First-principles data

amorphous Sn78In17Si5 oxide; r²SCAN+rVV10 (remark: a learned potential made the glass); harmonic heat capacity at 500 K 0.447 J/g·K; harmonic heat capacity at 600 K 0.463 J/g·K
Mg₆AgZn [#139]; DFT-r2SCAN; average Bader volume per Mg atom 15.1 Å³; average Bader volume per Ag atom 37.6 Å³; average Bader volume per Zn atom 32.4 Å³
Ti6Ni5Ru [C2/m]; DFT-r2SCAN; bulk resistivity times mean free path along the axis where the product is largest 28.3 ×10⁻¹⁶ Ω m²
La₄BiS₇ [#115]; DFT-r2SCAN; average volume per atom 24 Å³/atom
Ga₆Se₅S, ultrathin sheet; DFT-PBEsol (remark: doubtful); IP 5.9 eV
R-3m RbLaO₂(10-14) covered by Fd-3m MgSc₂S₄(100); r²SCAN+rVV10; ideal work of separation (W_sep) 1.03 J m⁻²; shortest film–substrate distance 1.83 Å; interface dipole barrier 1.96 eV
Pnma FeB(210) on top of Fm-3m LiF(100); r²SCAN+rVV10 with HSE06 band edges (remark: this method failed a lab check: a barrier's change between two metals on one substrate); electron barrier height 6.81 eV; hole barrier height 5.04 eV
HfZrZn₂Al [#38]; DFT-r2SCAN; imaginary part of the interband dielectric function at 0.5 eV 51; imaginary part of the interband dielectric function at 0.75 eV 49; imaginary part of the interband dielectric function at 1 eV 42; imaginary part of the interband dielectric function at 1.25 eV 28; imaginary part of the interband dielectric function at 1.5 eV 23; imaginary part of the interband dielectric function at 2 eV 18
Sc2PtAs [Amm2]; DFT-r2SCAN; per-atom electron population of the occupied Sc(3d) states 1.8; centre of gravity of the occupied Sc 3d states with respect to the Fermi energy -2.83 eV; per-atom electron population of the occupied Pt(5d) states 8.9; centre of gravity of the occupied Pt 5d states with respect to the Fermi energy -3.97 eV; per-atom electron population of the occupied As(4s) states 1.6; centre of gravity of the occupied As 4s states with respect to the Fermi energy -12.04 eV
Fr₅RbF₆ [#12]; DFT-r2SCAN; energy above the convex hull 7 meV per atom; density 6.47 g/cm3; E_form (SOC) -2.776 eV per atom
Sc₂Cr₄Zn₃C₃ [#15]; DFT-r2SCAN; plasma energy ħω_p 0.77 eV; root mean square (RMS) electron velocity on the Fermi surface 1.03 ×10⁵ m/s; product of resistivity and mean free path 93.8 ×10⁻¹⁶ Ω m²; smallest intraband plasma frequency 0.74 eV; largest principal plasma frequency 0.84 eV; product of resistivity and electron mean free path along the most favourable axis 83.1 ×10⁻¹⁶ Ω m²
Y₂ZnSi₃ [#44]; DFT-r2SCAN; elastic tensor component C11 130 GPa; elastic tensor component C12 50.5 GPa; elastic tensor component C13 68.3 GPa; elastic tensor component C22 176 GPa; elastic tensor component C23 54.5 GPa; elastic tensor component C33 228 GPa
Sb(SeO₃)F [#11], conduction electrons; HSE06 + spin-orbit coupling; highest power factor normalised by the relaxation time at room temperature 23 ×10¹⁰ W/(m K² s); highest power factor normalised by the relaxation time at 600 K 45 ×10¹⁰ W/(m K² s); highest power factor normalised by the relaxation time at 900 K 58 ×10¹⁰ W/(m K² s)
BaPdSi [#198]; DFT-HSE06; theoretical band gap Eg 0.0 eV
Ti3Pt [Pm-3n], at 4.5 GPa; DFT-HSE06; frequency of the lowest Γ-point optical mode (negative values denote imaginary frequencies) 123.2 cm^-1
Hf2V2SiGe [Cmcm]; SOGGA; N(E) within ~0.4 eV of EF 0.582 states/eV per atom